compound  space group  case  functional  computed energy band gap [eV]  experiment
Ta5Fe  P4/mmm, no. 123  (110) slab, 4.5 Å film  HISS  0.00  -
MnIF2  C2/m, no. 12  -  HSE06  0.00  -
Ti3TaC3  Cmcm, no. 63  -  HSE06  0.00  -
Na2CdNiCl6  R3, no. 146  -  HSE06  4.24  -
C3H9In  P4_2/n, no. 86  at 1.5 GPa  DD-r²SCANH+SOC  6.15  -
Li4Ca(BO3)2  Pnnm  -  HSE06  6.68  -
Ti2Co8Zn3InGa2  I4/mmm, no. 139  -  r²SCAN  0.00  -
BeTeSe (Se content 63.1%)  F-43m, no. 216  randomly mixed alloy  HSE06  2.96  -
Ta3Pt4C  Cmcm, no. 63  -  r²SCAN  0.00  -
Mg2Rh3O8  C2/m, no. 12  -  r²SCAN  0.00  -
BaPdZnAl  R3m, no. 160  (11-20) slab, 8.7 Å film  HSE06  0.00  -
RbReCl6  R-3, no. 148  -  r²SCAN+rVV10  0.00  -
BiTa2O6F  Imma  -  r²SCAN  2.83  -
Sr2Co(CO3)F5  P2_1/c, no. 14  -  HSE06  4.62  -
MoS2  P6_3/mmc, no. 194  -  HSE06+D3  1.23  -
CsLi2BaCl5  P4/mmm, no. 123  -  HSE06  6.35  -
Au2InSn  P4/mmm, no. 123  on the lattice of Au2AgSn  HSE12s  0.00  -
GeF2  Pnma, no. 62  -  GW (G0W0 from r²SCAN)  6.94  -
NaRa2NpO6  Fm-3m, no. 225  -  HSE06  3.10  -
Ca3N2  C2/m  (001) surface, 15.1 Å film  r²SCAN  0.00  bulk Ca3N2 (α, anti-bixbyite, Ia-3): band gap = 1.55 eV
VMo2S4  C2/c, no. 15  -  HSE06  1.12  -
Zn2SnGeN4  Pmn2_1, no. 31  +1.5% biaxial strain in the (010) plane  DD-r²SCANH  1.84  -
CaAu4Ag2  I4/mmm, no. 139  (101) slab, 12.8 Å film  rev-vdW-DF2  0.00  -
ScHfZn2  -  (110)-oriented film, about 9 Å thick, with Ag for the outermost Hf  HSE06  0.00  -